Calculated properties

DFT-r2SCAN gives YCo2Ga (Pmma, #51) a conventional cell volume of 131.9 Å³ and a number of formula units Z of 2.
revTPSS predicts that Cs3Nb2AsSe11 (Cc, #9) has a conventional cell volume (Z = 4) of 2226 Å³.
DFT-r2SCAN predicts that alpha-Zn3(PO4)2 has a conventional cell volume (Z = 4) of 668.7 Å³.
OFR2 gives TaNi3 (P21/m) a conventional cell volume (16 atoms) of 190.2 Å³.
DFT (LDA) predicts that Ca3Mg (Fm-3m, #225) has a conventional cell volume (16 atoms) of 521.5 Å³.
r²SCAN+U gives V3(PO4)4 (P2_1/c, #14) a conventional cell volume (46 atoms) of 576.4 Å³.
PET-OMat-S (machine-learned potential) gives Sr2FeCoO6 (P4/mmm, #123) a conventional cell volume (Z = 1) of 118.0 Å³.
r²SCAN+SOC gives V2MoPd (P4/mmm) a conventional cell volume (Z = 1) of 57.14 Å³.